Within DFT-r2SCAN, monoclinic AlNbO₄ (P2/c) is found to have a computed smallest direct band-gap energy E_g,dir of 3.84 eV.
Within DFT-PBEsol, Lu4HfZrN6 (C2/m) is found to have a N(E) within ~0.4 eV of E_F of 0.174 states/eV per atom, a Voigt–Reuss–Hill shear modulus of 168.6 GPa, a VRH Young's modulus of 401.7 GPa, a maximum zone-centre vibrational frequency of the computational cell of 578.9 cm^-1, a mixing enthalpy with respect to P3̄m1 Lu₂HfN₃ and P3̄m1 Lu₂ZrN₃ of -0.239 meV/atom and a Poisson's ratio from the Hill-averaged bulk and shear moduli of 0.191.
Within DFT-r2SCAN, triclinic Bi₄O₇ (P1̄) is found to have an energy above the convex hull of 0.0 meV/atom, a crystal binding energy relative to isolated atoms of 3.83 eV per atom, a density of 9.15 g/cc and a formation enthalpy with spin-orbit coupling of -1.026 eV per atom.
Within DFT-r2SCAN, rhombohedral Sc₅Ta₂C₆F₂ (R3̄m) is found to have a bulk modulus B_0 of 108 GPa.
Within DFT (LDA), cubic YIn₃N₄ (Pm3̄m) is found to have a volume of 12.8 Å^3/atom.
The (100) face of tetragonal Cs₂TeCl₄Br₂ (I4/mmm) (7.5 Å film) was studied in DFT (LDA) (remark: doubtful: it includes the strain energy of another functional's geometry), where its surface formation energy equals 0.15 J m-2.
Within r2SCAN+U, monoclinic GdTiMoO₆ (P2₁/m) is found to have a site magnetic moment (max.) of 6.87 μB, a volume magnetization μ_0M of 0.00 T and a ferromagnetic stabilization energy relative to the lowest competing magnetic order of -9 meV per magnetic atom.
Within DFT-PBEsol, tetragonal CoCu₈ (I4/mmm) is found to have a formation energy of 0.08 eV per atom.